Computed values

At the r²SCAN level, tetragonal BaAu4Ga4 in No. 97 shows a unit-cell volume (18 atoms) of 408.6 Å³.
According to r²SCAN, CsGaSn2S6 in P1 has a unit cell volume (10 atoms) of 282.6 Å³.
At the PET-OMat-S (machine-learned potential) level, monoclinic Pt3Cu7 in No. 8 shows a cell volume of 261.8 Å³, a number of atoms in the cell of 20 and a volume per atom of 13.09 Å³.
At the r²SCAN level, KNpVO6 in C2 shows a cell volume (18 atoms) of 313.2 Å³.
According to PBEsol, tetragonal KMgBi in No. 129 has a unit-cell volume (6 atoms) of 198.0 Å³ and a volume per atom of 33.00 Å³.
At the PBEsol level, monoclinic Ru2PtNiGe4 in No. 6 shows a unit cell volume (16 atoms) of 234.0 Å³.
According to PBEsol, MgCuO2 in P-6m2 has a unit-cell volume of 43.54 Å³, a number of formula units Z of 1 and a volume per atom of 10.89 Å³.
At the PBEsol level, monoclinic CuGaW2O8 in No. 15 shows a volume of the conventional unit cell (48 atoms) of 512.4 Å³.
At the PET-OMat-S (machine-learned potential) level, rhombohedral TlInV2O6 in No. 146 shows a volume of the conventional unit cell (hexagonal axes, Z = 3) of 762.0 Å³.
At the r2SCAN+D3 level, tetragonal RhGa3 in No. 136 shows a unit cell volume (16 atoms) of 272.2 Å³ and a volume per atom of 17.01 Å³.
At the r2SCAN+rVV10 level, cubic ordered LaSe0.25S0.75 in No. 221 shows a conventional cell volume of 207.9 Å³ and a number of atoms in the cell of 8.
At the PBEsol level, orthorhombic Mn3Fe2Ge3 in No. 69 shows a cell volume (32 atoms) of 365.2 Å³.